At the HSE06 hybrid DFT level, La8O8NS2F [P2/m] shows a calculated band gap E_g of 3.2 eV.